r2SCAN gives AlCo$_{8}$Ga$_{3}$Ta$_{4}$ (space group P4/mmm, no. 123) an RMS Fermi velocity v$_{F}$,rms of 5.09 10⁵ m/s, a plasma frequency ω$_{p}$ along a of 3.15 eV, an ω$_{p}$,b of 3.15 eV and a plasma frequency for light polarized along c of 3.09 eV. r2SCAN predicts that YMg4 (space group I4/m) has a shear modulus of 16.9 GPa, a Young's modulus (Y) of 44.5 GPa, a Poisson's ratio of 0.32, a crystal density of 2.51 g/cm³, a bulk modulus of elasticity of 40.1 GPa and a universal anisotropy index A^U of 9.4. r2SCAN gives Nb$_{6}$Ta$_{2}$W (space group P$\bar{1}$, no. 2) a spectral width of the hyperbolic regime of 0.00 eV and a mean ε2 over 800–2500 nm (interband only, no Drude term) of 18. SevenNet-0 (machine-learned potential) gives MnNi$_{2}$ (space group C2/m, no. 12) (remark: not the ground state; without LO-TO splitting) a highest optical phonon frequency at Γ of 267 cm⁻¹.